## K3AlP2 (Ibam), +2.4% biaxial strain in the (001) plane, other dimensions held
r2SCAN results
lowest q = 0 optical phonon frequency ν_opt (minus sign if imaginary): 61.23 cm⁻¹

## CaLaRhPt (Amm2), on the lattice of CaLaRhNi
MACE-MPA-0 (machine-learned potential) results
lowest q = 0 optical phonon frequency ν_opt (minus sign if imaginary): 59.92 cm⁻¹

## Br6 In2 Zr1 (#164)
LDA results
lowest q = 0 optical phonon frequency ν_opt (minus sign if imaginary): -37.27 cm⁻¹

## As2 Bi6 La3 Sb1 (#12), -1% biaxial strain in the (010) plane
r2SCAN results
lowest q = 0 optical phonon frequency ν_opt (minus sign if imaginary): 18.37 cm⁻¹

## Pt1 Ru1 Sc1 Zr1 (#216), -1% biaxial strain in the (001) plane
PBEsol results
lowest q = 0 optical phonon frequency ν_opt (minus sign if imaginary): 109.2 cm⁻¹

## B4 Sc1 Y1 (#191)
HSE06 results
lowest q = 0 optical phonon frequency ν_opt (minus sign if imaginary): 219.8 cm⁻¹

## SrPdH4 (Immm), +4.5% shear strain between [001] and [100]
vdW-DF2 results
lowest q = 0 optical phonon frequency ν_opt (minus sign if imaginary): 90.52 cm⁻¹

## Li2 Mg1 Sn1 Te4 (#82), at 1 GPa
PET-OMAD-S (machine-learned potential) results
lowest q = 0 optical phonon frequency ν_opt (minus sign if imaginary): 33.85 cm⁻¹

## lanthanum sesquisulfide (#167)
PBEsol results
lowest q = 0 optical phonon frequency ν_opt (minus sign if imaginary): 67.92 cm⁻¹

## K1 La1 O6 Sn2 (#12)
MACE-MPA-0 (machine-learned potential) results
lowest q = 0 optical phonon frequency ν_opt (minus sign if imaginary): -48.34 cm⁻¹

## Li1 Rh2 Zr1 (#123), +3.6% shear strain between [110] and [001]
PBEsol results
lowest q = 0 optical phonon frequency ν_opt (minus sign if imaginary): 121.4 cm⁻¹

## α-PbO2-type germania, +5.4% shear strain between [001] and [010]
AM05 results
lowest q = 0 optical phonon frequency ν_opt (minus sign if imaginary): 160.1 cm⁻¹

## Pd3 Sn1 Te6 (#160)
MACE-MPA-0 (machine-learned potential) results
lowest q = 0 optical phonon frequency ν_opt (minus sign if imaginary): 19.77 cm⁻¹

## dinickel germanide (#194), +1% biaxial strain in the (0001) plane
HSE06 results
lowest q = 0 optical phonon frequency ν_opt (minus sign if imaginary): 97.25 cm⁻¹

## Cd2 Ti3 (#166)
PET-OMat-S (machine-learned potential) results
lowest q = 0 optical phonon frequency ν_opt (minus sign if imaginary): 97.68 cm⁻¹

## Lu2 S1 Te1 (#160)
PET-MAD-S 1.6 (machine-learned potential) results
lowest q = 0 optical phonon frequency ν_opt (minus sign if imaginary): 102.5 cm⁻¹